Within r2SCAN+rVV10 with HSE06 band edges, a cobalt-on-lead substitution in massicot (lead monoxide) (at the defect's most favorable μ limit) (remark: further charges may be stable) is found to have an energy of formation for net charge +3 with the electron chemical potential at the VBM of -0.52 eV, an energy of formation for net charge +2 with the electron chemical potential at the VBM of -1.16 eV, an energy of formation for net charge +1 with the electron chemical potential at the VBM of -0.44 eV, an energy of formation for net charge 0 with the electron chemical potential at the VBM of 1.18 eV, an energy of formation for net charge -1 with the electron chemical potential at the VBM of 4.04 eV and an energy of formation for net charge -2 with the electron chemical potential at the VBM of 7.65 eV.

Within r2SCAN with HSE06 band edges, a carbon-on-oxygen substitution in rubidium molybdenyl iodate (space group Pna21, no. 33) (4a site (0.06, 0.52, 0.97), in equilibrium with the host's decomposition products) (remark: further charges may be stable) is found to have an energy of formation for net charge +3 with the electron chemical potential at the VBM of 2.19 eV, an energy of formation for net charge +2 with the electron chemical potential at the VBM of 4.37 eV, an energy of formation for net charge +1 with the electron chemical potential at the VBM of 7.27 eV and an energy of formation for net charge 0 with the electron chemical potential at the VBM of 10.07 eV.